{"formula": "LaOsH₆", "sg": "#2", "xc": "DFT-r2SCAN", "ΔEf [eV per atom]": -0.3}
{"formula": "BaAlGeH", "sg": "P3m1", "xc": "DFT-PBEsol", "second-order elastic constant C33 [GPa]": 63.12, "second-order elastic constant C44 [GPa]": 43.49, "Poisson's ratio from the Hill-averaged bulk and shear moduli": 0.190, "longitudinal sound velocity vl (polycrystalline) [km s⁻¹]": 4.676, "transverse elastic wave velocity in the polycrystal [km s⁻¹]": 2.894, "ΘD (elastic) [K]": 346.1}
{"formula": "PdCl2", "sg": "R-3", "xc": "DFT-PBE", "ρ [g cm⁻³]": 3.26, "E_hull (compound itself excluded from the hull) [meV atom⁻¹]": -541, "atomisation energy per atom [eV per atom]": 2.73, "expt.": "PdCl2 (phase not stated): density 4 g/cm³ (291 K), cohesive energy 2.83 eV per atom (heats of formation)"}
{"formula": "LaTiO₃Br", "sg": "#12", "xc": "r²SCANh", "computed smallest direct gap [eV]": 4.36, "ρ [g cm⁻³]": 4.98, "E_hull (compound itself excluded from the hull) [meV atom⁻¹]": 24}
{"formula": "W₃Fe₂SiC₃", "sg": "#38", "xc": "DFT-r2SCAN", "computed bandgap energy [eV]": 0.0}
{"formula": "Ta₂W₃", "sg": "#166", "xc": "DFT-PBE", "remark": "doubtful: it includes the strain energy of another functional's geometry", "ΔEf [eV per atom]": -0.1}
{"formula": "SnGe3Si2N8", "sg": "Pm", "case": "+0.8% uniaxial strain along [010]", "xc": "SevenNet-0 (machine-learned potential)", "E(ε) − E(0) [meV atom⁻¹]": 0.729, "axial stress under uniaxial loading (tensile positive) [GPa]": 2.341}
{"formula": "LuPdPb", "sg": "#216", "xc": "r²SCAN+rVV10", "ΔEf [eV per atom]": -0.7}